Task: estimate the HSE06 result for the H-O pair (Hᵢ–O_N) in β-silicon nitride (remark: the host may rearrange around O_N–H_i(0)).
Answer: total magnetic moment in charge state 0 0 μ_B

Q: What does r2SCAN give for As4 Ga4 S1 Zn1 (R3m)?
A: The Fröhlich α (electrons) is 0.108, the electron-polaron binding energy E_b is 3.8 meV, the effective mass of the electron polaron is 0.076 mₑ, the Fröhlich polaron coupling constant for holes is 0.280 and the hole-polaron binding energy E_b is 10 meV.

Q: What does r2SCAN give for Cu1 Hf1 Zn11 (C2/m)?
A: The number of electrons in occupied 5d states per Hf atom is 3.9, the normalized first moment of the occupied Hf 5d projected density of states about E_F is -2.14 eV, the number of electrons in occupied 3d states per Cu atom is 9.8, the normalized first moment of the occupied Cu 3d projected density of states about E_F is -3.71 eV, the number of electrons in occupied 3d states per Zn atom is 10 and the normalized first moment of the occupied Zn 3d projected density of states about E_F is -7.92 eV.

Task: estimate the r2SCAN result for N1 Zn1 Zr2 (R3̄m).
Answer: principal component of the electric field gradient at the zirconium site 4.91 ×10²¹ V/m², EFG asymmetry (Zr) 0.00, magnitude of C_Q(Zr) 20.9 MHz, highest-frequency Zr NQR line 6.27 MHz, principal component of the electric field gradient at the zinc site -10.5 ×10²¹ V/m² and EFG asymmetry (Zn) 0.00

Task: estimate the r2SCAN result for Mg2Rh5B3 (P4/mbm).
Answer: perceptual lightness L* 74, a* value -2, b* coordinate in CIELAB colour space 3 and CIELAB chroma C* 4

Q: What does r2SCAN give for Ag1 Mg1 P1 (P4/nmm)?
A: The lowest ω_opt(Γ) (< 0 if imaginary) is 52.18 1/cm.

Task: estimate the r2SCAN result for Hg1 Se2 Zn1 (C2/c).
Answer: enthalpy of formation -0.49 eV/atom

Q: What does r2SCAN+rVV10 give for the (101) face of Bi1 Cl6 Tl3 (P4₂/m) (terminated by half a plane of Tl, with Cl and Tl beneath, from the bulk band edges)?
A: The CBM depth below vacuum is 3.34 eV.

Q: What does r2SCAN+rVV10 give for Ra2 Se4 U1 (Pbam)?
A: The cell volume per atom is 34.8 Å3/atom.

Task: estimate the r2SCAN result for niobium phosphide (Fm3̄m) (without spin polarization).
Answer: cell volume per atom 16.2 Å3/atom

Q: What does r2SCAN give for Ir2 P2 Sr1 (P3₂21)?
A: The Fröhlich polaron coupling constant for holes is 0.144, the hole-polaron binding energy E_b is 4.0 meV, the hole-polaron mass m_pol is 0.49 mₑ and the mean energy of the longitudinal polar phonons is 28 meV.

Task: estimate the r2SCAN+rVV10 result for NaBr·H₂O (Pmma).
Answer: principal component of the electric field gradient at the bromine site -3.67 ×10²¹ V/m², EFG asymmetry (Br) 0.20, magnitude of C_Q(Br) 27.4 MHz and highest-frequency Br NQR line 13.8 MHz

Task: estimate the r2SCAN+rVV10 result for Rb₂Mn₂C₁₂O₁₂·2H₂O (P2₁/c).
Answer: C11 66.3 GPa, C12 22.6 GPa, C13 36.7 GPa, C22 58.2 GPa, C23 28.0 GPa and C33 113 GPa

Q: What does r2SCAN+rVV10 give for TlAs4O6Br (P6/mmm)?
A: The shortest As–O distance is 1.80 angstrom, the shortest Tl–O distance is 3.11 angstrom and the shortest As–Br distance is 3.55 angstrom.

Task: estimate the r2SCAN result for Hf1 Mo4 (C2/m).
Answer: unscreened free-carrier plasma energy ħω_p 6.36 eV, unscreened plasma energy (minimum over polarisation directions) 5.66 eV, lowest plasmon energy 10.87 eV, quasi-static Q_LSPR (−ε_1/ε_2) at 633 nm 0.12, fraction of incident sunlight absorbed by an opaque specimen 33 % and T_vis of a 10 nm film 15 %

Q: What does HSE06 + spin-orbit coupling give for positive charge carriers (holes) in spinel ZnSc₂S₄?
A: The thermopower S with 1e+18 carriers/cm³ at 300 K is 525 μV K⁻¹, the thermopower S with 1e+19 carriers/cm³ at 300 K is 330 μV K⁻¹, the thermopower S with 1e+20 carriers/cm³ at 300 K is 158 μV K⁻¹ and the thermopower S with 1e+21 carriers/cm³ at 300 K is 54 μV K⁻¹.